formula  space group  theory  result
Sr3MnSb2O9  P-3m1  r2SCAN+U  shear modulus 75.1 GPa; elastic modulus 192 GPa; Poisson's coefficient ν 0.28; ρ_calc 5.94 g/cm³; hydrostatic bulk modulus 147 GPa; A^U 0.03
MnPt2Au  P4/mmm  r2SCAN meta-GGA  shear modulus 68.7 GPa; elastic modulus 184 GPa; Poisson's coefficient ν 0.34; ρ_calc 17.1 g/cm³; hydrostatic bulk modulus 196 GPa; A^U 0.54
Ba4Ir2Ga3  C2/m  r2SCAN meta-GGA  shear modulus 17.2 GPa; elastic modulus 44.7 GPa; Poisson's coefficient ν 0.30; ρ_calc 7.17 g/cm³; hydrostatic bulk modulus 35.6 GPa; A^U 1.2
Ta2Sb3S4  P-1  r2SCAN+D4  shear modulus 21 GPa; elastic modulus 52 GPa
Zr3NiRhAuZn3  P-6  r2SCAN meta-GGA  shear modulus 51.4 GPa; elastic modulus 138 GPa; Poisson's coefficient ν 0.34; ρ_calc 9.11 g/cm³; hydrostatic bulk modulus 142 GPa; A^U 0.67
C7H4N2O2Se  P21  r2SCAN+rVV10  shear modulus 5.7 GPa; elastic modulus 15.0 GPa; Poisson's coefficient ν 0.32; ρ_calc 2.03 g/cm³; hydrostatic bulk modulus 13.0 GPa; A^U 2.6
SiTeS  P21/c  r2SCAN+rVV10  shear modulus 11 GPa; elastic modulus 28 GPa
Rh4InAs3  Pm  r2SCAN meta-GGA  shear modulus 65 GPa; elastic modulus 172 GPa
Ca2Pt5Ga4  Fmmm  r2SCAN meta-GGA  shear modulus 52.9 GPa; elastic modulus 138 GPa; Poisson's coefficient ν 0.31; ρ_calc 10.7 g/cm³; hydrostatic bulk modulus 117 GPa; A^U 0.32
Ta4C3N  Pm-3m  r2SCAN meta-GGA  shear modulus 213 GPa; elastic modulus 529 GPa; Poisson's coefficient ν 0.24; ρ_calc 14.6 g/cm³; hydrostatic bulk modulus 344 GPa; A^U 0.48
inverse perovskite Ca3SnO  -  r2SCAN meta-GGA  shear modulus 52 GPa; elastic modulus 121 GPa
SrAuSbTe3  P21/m  r2SCAN+rVV10  shear modulus 17.5 GPa; elastic modulus 45.4 GPa; Poisson's coefficient ν 0.30; ρ_calc 7.03 g/cm³; hydrostatic bulk modulus 36.4 GPa; A^U 1.5